HSEsol gives BaSr4O5 in C2/m, monoclinic a magnetic moment of 0.00 μB per formula unit.
TM gives MnTe in Fm-3m, cubic (remark: not the ground state) a net magnetic moment of 4.56 μB/formula unit.
MS-PBEl gives Ca2SrFeO6 in I4/m, tetragonal (remark: doubtful; another spin order may be lower) a total spin moment of 4.0 μB per formula unit.
r2SCAN+rVV10 gives Si5B24 in P1, triclinic a total magnetic moment per formula unit of 0.00 μB.
r2SCAN+D4 gives LuTeF7 in P4212 a net magnetic moment of 0.00 μB per formula unit.
r²SCAN gives MgSiO3 in P21/c, monoclinic a total spin moment of 0.00 μB/formula unit.
PBEsol predicts that Zr2PbB2 in P-6m2, hexagonal has a total magnetic moment of 0.00 μB per formula unit.
r2SCAN+rVV10 predicts that Na3Cu4Se4 in C2/m, monoclinic has a net moment of 0.00 μB/formula unit.